Calculated properties

Formula	Symmetry	System	Functional	Mean isomer shift against CaSnO3 or SnO2 [mm/s]
Sn₃Pd₄Ca₂Sb	P4̄m2, No. 115	Sn-119 Moessbauer spectrometry	r²SCAN	1.86
Sn₃In₂Mg₄	P1̄, No. 2	Sn-119 Moessbauer spectrometry	r²SCAN	2.53
Sn₂Au₂La	P4/nmm, No. 129	Sn-119 Moessbauer spectrometry	r²SCAN	1.90
Sn₇In₂	P3̄1m, No. 162	Sn-119 Moessbauer spectrometry	r²SCAN	2.95